Computed values

With r²SCAN with HSE06 band edges, we obtain for O vacancy in La2Zr2O7 [C2/m] (site 2c at 0 0 0.5) a ZPL (h⁺ capture at q = +1) of 3.28 eV, a Franck–Condon shift for hole capture at charge +1 of 1.16 eV, a mean phonon energy Eph for capture of a hole by the +1 charge state of 44 meV, a lower bound to the Huang-Rhys S factor for hole capture at a centre in charge state +1 of 26.6, a ΔEb (classical, nonradiative hole capture, q = +1) of 0.96 eV and an emission peak energy for radiative hole capture in charge state +1 of 2.11 eV.
Calculations on Na6CdF12 [R-3] with r2SCAN meta-GGA yield a formation energy per atom of -2.22 eV/atom.
Calculations on GaP (100) on top of t-HfO₂ (001) with r²SCAN+rVV10 yield a work per unit area to separate the interface into two free surfaces of 0.55 J m⁻², a minimum interfacial distance of 1.95 angstrom and an interface dipole of 0.48 eV.
With PET-OMat-S (machine-learned potential), we obtain for SrCa2Cu9 [R-3m] (-1% biaxial strain in the (0001) plane) an E_strain of 1.048 meV per atom and an avg. in-plane stress (+ = tension) of -1.009 GPa.